Computed values

1. monoclinic CaAgScSe₃ (space group P2₁/m, no. 11): DFT-r2SCAN electron effective mass for density of states calculations 0.67 m0, conduction band effective density of states N_c at 300 K 1.4e+19 per cm³, energy offset of the second conduction band from the first 0.27 eV, m_h* 0.51 m0, density-of-states mass m_d* for holes 0.76 m0, effective valence band density of states (300 K) 1.7e+19 per cm³
2. CsAsTeO6 (space group P312): DFT-HSE06 computed band gap 4.79 eV